Computed values

According to r2SCAN, Li3SbO3 (space group I-43m, #217) has an enthalpy of formation of -1.9 eV atom⁻¹. According to HSE06@PBE, HfZr3S8 (space group C2/m) has a computed energy band gap of 1.9 eV. At the r2SCAN level, the Nb2Ta2C3 (1 0 1) surface (space group C2/m, #12) shows a WF of 3.8 eV. At the r2SCAN+U+rVV10 level, CsWBr6 (cesium hexabromotungstate(V)) (space group C2/c, #15) shows a net magnetic moment μ of 0.0 μB per atom. According to r2SCAN with HSE06 band edges, a Mg atom occupying a Cu lattice site (Mg_Cu) in Nb3CuO8 (space group P2_1/c, #14) (remark: further charges may be stable) has a trap level Et − Ev (0/+1) of 1.51 eV and a trap depth Ec − Et (0/+1) of 0.26 eV. At the r2SCAN level, BaCu3V2O8(OH)2 (space group C2/m) shows an energy separation to the next valence band of the same spin of 0.17 eV. According to r2SCAN+rVV10 shifted to the HSE06 gap, PaRbH2Cl8 (space group P-1, #2) has a refractive index n at 16° from [010] (λ = 589 nm) of 1.75, a principal refractive index at 589 nm (axis inclined 36° to c) of 1.78 and a refractive index at 589 nm in a direction 35° from the a axis of 1.82. At the r2SCAN level, AlAg2Ca8 (space group C2/m, #12) (remark: elastically unstable) shows a density ρ of 2.57 g/cc. According to TASK, TaO(PO4) (tantalum oxide phosphate) (space group Pnma, #62) has a computed energy band gap of 4.9 eV. At the r2SCAN level, ZnMn4Ta (space group F-43m, #216) shows an electron occupation of the 5d subshell per tantalum atom of 4.3, a normalized first moment of the occupied Ta 5d projected density of states about EF of -2.34 eV, an electron occupation of the 3d subshell per manganese atom of 5.9, a normalized first moment of the occupied Mn 3d projected density of states about EF of -2.37 eV, an electron occupation of the 3d subshell per zinc atom of 9.9 and a normalized first moment of the occupied Zn 3d projected density of states about EF of -7.30 eV. According to r2SCAN, MoLa2C2 (space group Pnma, #62) has a resistivity–mean free path product along the worst axis of 37.6 ×10⁻¹⁶ Ω m². According to r2SCAN, the V2CuTe4 (0 0 1) surface (space group Pm, #6) has an E_surf of 0.3 J m⁻².